r²SCAN run on K3OsNb2O9 (space group P-3m1, No. 164) finished: magnetic moment = 0.00 μB per formula unit
r²SCAN+U run on AlCr3O6 (space group P2, No. 3) finished: magnetic moment per formula unit = 0.00 μB
r²SCAN+U+rVV10 run on TlNiCl3 (space group Pm-3m, No. 221) finished: total spin moment per formula unit = 0.00 μB
r²SCAN run on Cu2SnSeS2 (space group Cmc21, No. 36) finished: net moment per formula unit = 0.00 μB